PtPdTe<sub>4</sub> (#14); PBEsol; unit cell volume: 285.4 Å³; number of atoms in the cell: 12
La<sub>2</sub>Ti<sub>2</sub>O<sub>7</sub> (#4); r²SCANh; unit-cell volume: 556.6 Å³; number of formula units Z: 4; volume per atom: 12.65 Å³
Ba<sub>2</sub>CaB<sub>2</sub>Se<sub>6</sub> (#12); HSE06; conventional cell volume (Z = 2): 612.1 Å³; volume per atom: 27.82 Å³
Zr<sub>2</sub>TiInN (#123); r2SCAN; conventional cell volume (Z = 1): 85.90 Å³
Mg<sub>14</sub>HfSb (#38); r2SCAN; cell volume V: 712.3 Å³; number of atoms in the cell: 32; volume per atom: 22.26 Å³
Y2ZrZn (P4mm); PBEsol; unit cell volume: 96.51 Å³; number of atoms in the cell: 4
Y<sub>2</sub>PdCuGa<sub>4</sub> (#38); r2SCAN; cell volume: 286.7 Å³; number of formula units Z: 2
TaSi2C3 (P3m1); SevenNet-l3i5 (machine-learned potential); cell volume (12 atoms): 140.4 Å³